Computed values

Compound	Symmetry	Theory	Result
Lu5Tl3	No. 193	r²SCAN	unit-cell volume (Z = 2) 429.4 Å³
güggenite (Cu2MgO3)	-	PET-MAD-S 1.6 (machine-learned potential)	unit cell volume (Z = 2) 119.1 Å³; volume per atom 9.927 Å³
Au2Cu	No. 139	HSE06	unit cell volume (Z = 2) 94.49 Å³
LuNiO3	No. 14	HSE06	unit-cell volume (Z = 4) 205.6 Å³; volume per atom 10.28 Å³
Ba2CdO6Se	No. 225	PBEsol	unit cell volume 541.8 Å³; number of formula units Z 4; volume per atom 13.55 Å³
Cd3Se5Zn2	No. 44	r²SCAN	cell volume V 521.9 Å³; number of formula units Z 2
Pr2Mn4Co13	R3m	r²SCAN	unit-cell volume (hexagonal axes) 783.2 Å³; number of formula units Z 3
W2F5	P4/mmm	PBEsol	unit cell volume 123.4 Å³; number of formula units Z 1
rocksalt AsYb	-	AM05	unit cell volume (Z = 4) 185.4 Å³; volume per atom 23.17 Å³
CaGeIr2Si	No. 107	LAK	unit cell volume (10 atoms) 176.0 Å³; volume per atom 17.60 Å³
CsTaOF4	C2/m	r²SCAN	cell volume 247.0 Å³; number of atoms in the cell 14
BaZnGe	P63/mmc	PET-OMAD-S (machine-learned potential)	cell volume 160.4 Å³; number of formula units Z 2